Computed values

crystal, symmetry, theory, remark, result
CrMnF4, "Cmmm, no. 65", MACE-MPA-0 (machine-learned potential), -, volume of the conventional unit cell 161.6 Å³; number of atoms in the cell 12
monoclinic InSe, C2/m, PBE+D3(BJ), -, volume of the conventional unit cell (Z = 4) 206.4 Å³; volume per atom 25.80 Å³
Ni2YB2C, "I4/mmm, no. 139", PET-OMat-S (machine-learned potential), -, volume of the conventional unit cell 130.3 Å³; number of atoms in the cell 12
SnSi3Ge4, "P-4m2, no. 115", DFT (r2SCAN), -, volume of the conventional unit cell 183.9 Å³; number of formula units Z 1; volume per atom 22.99 Å³
Hg2SSe, I-42d, MACE-MPA-0 (machine-learned potential), -, volume of the conventional unit cell (16 atoms) 464.4 Å³; volume per atom 29.02 Å³
NbTi3Si8, "Amm2, no. 38", DFT (LDA), -, volume of the conventional unit cell (24 atoms) 330.8 Å³
Ca4ZrSi4O14·5H2O, P1, r2SCAN+rVV10, -, volume of the conventional unit cell 380.8 Å³; number of formula units Z 1
GaAlO3, Cm, PET-OMAD-S+D3(BJ) (machine-learned potential), -, volume of the conventional unit cell 196.8 Å³; number of atoms in the cell 20; volume per atom 9.838 Å³
ZrInNiS3, "P-1, no. 2", DFT (r2SCAN), -, volume of the conventional unit cell 499.7 Å³; number of atoms in the cell 24
Al2AgCo, "P4/mmm, no. 123", MACE-MPA-0 (machine-learned potential), not the ground state, volume of the conventional unit cell 55.93 Å³; number of formula units Z 1
In3Cs, "I-4m2, no. 119", DFT (r2SCAN), -, volume of the conventional unit cell 862.9 Å³; number of formula units Z 6; volume per atom 35.95 Å³
Ni2CaSi2N, "I4/mmm, no. 139", MACE-MPA-0 (machine-learned potential), -, volume of the conventional unit cell (Z = 2) 166.6 Å³; volume per atom 13.88 Å³
In5As3S3, Pmm2, DFT (r2SCAN), -, volume of the conventional unit cell (11 atoms) 314.9 Å³; volume per atom 28.63 Å³
Zr4N4At3Br, "Fmm2, no. 42", rVV10, -, volume of the conventional unit cell (Z = 4) 1205 Å³
GaZnAgTe3, "P1, no. 1", DFT-PBEsol, -, volume of the conventional unit cell 175.3 Å³; number of formula units Z 1
Tc8MnCu6CaO24, "R3, no. 146", r2SCAN+U+rVV10, -, "volume of the conventional unit cell (hexagonal axes, 120 atoms) 1252 Å³; volume per atom 10.43 Å³"
HgPbCs2Br6, "P4/mmm, no. 123", PET-OMat-S (machine-learned potential), -, volume of the conventional unit cell 400.6 Å³; number of atoms in the cell 10
Zn2MgTe3, "P3m1, no. 156", DFT-PBEsol, -, volume of the conventional unit cell (Z = 1) 178.1 Å³
SrSc2Si3O10, P21/m, DFT (r2SCAN), -, volume of the conventional unit cell 385.3 Å³; number of atoms in the cell 32
Pd2Pt4Si3, "Amm2, no. 38", PET-MAD-S 1.6 (machine-learned potential), -, volume of the conventional unit cell (18 atoms) 260.4 Å³
BiInAu4, "R3, no. 146", DFT (LDA), -, "volume of the conventional unit cell (hexagonal axes, Z = 3) 357.2 Å³"
Zn2Na2AsP, "P-4m2, no. 115", MS1, -, volume of the conventional unit cell (6 atoms) 118.1 Å³
SnSc2Sb, "R-3m, no. 166", MACE-MPA-0 (machine-learned potential), -, volume of the conventional unit cell (hexagonal axes) 305.1 Å³; number of formula units Z 3
CoAsS, "P213, no. 198", DFT (r2SCAN), -, volume of the conventional unit cell 171.9 Å³; number of formula units Z 4; volume per atom 14.32 Å³